Calculated properties

Q: What does DFT-r2SCAN give for Na2TeO3 [P63]?
A: The total magnetic moment is 0.00 μB/formula unit.

Q: What does DFT (LDA) give for Au2CsF7 [Cc]?
A: The total magnetic moment is 0.00 μB/formula unit.

Q: What does r²SCAN+rVV10 give for Pb2O(SO4) [C2/m]?
A: The total magnetic moment is 0.00 μB/formula unit.

Q: What does DFT-r2SCAN give for ZrHfGeO6 [P321]?
A: The total magnetic moment is 0.00 μB/formula unit.

Task: estimate the SCAN+rVV10 result for InAlOs2O8 [P-1] (remark: another spin order may be lower).
Answer: total magnetic moment 2.06 μB/formula unit

Q: What does DFT-r2SCAN give for SrAl2O7B2 [R-3c]?
A: The total magnetic moment is 0.00 μB/formula unit.

Q: What does DFT-HSE06 give for GaFeCsF6 [P312] (remark: another spin order may be lower)?
A: The total magnetic moment is 4.00 μB/formula unit.

Q: What does DFT-PBE give for titanium nitride bromide [Pmmn]?
A: The total magnetic moment is 0.00 μB/formula unit.

Task: estimate the DFT-r2SCAN result for FeCoNi2 [Pmmm] (remark: another spin order may be lower).
Answer: total magnetic moment 6.04 μB/formula unit

Task: estimate the optB88-vdW result for Fe2PtNi [Pmmm].
Answer: total magnetic moment 6.43 μB/formula unit

Q: What does DFT-HSE06 give for β-copper tetraborate?
A: The total magnetic moment is 0.00 μB/formula unit.

Q: What does DFT-PBE give for PbFe8SbAs2 [I4mm] (remark: another spin order may be lower)?
A: The total magnetic moment is 17.89 μB/formula unit.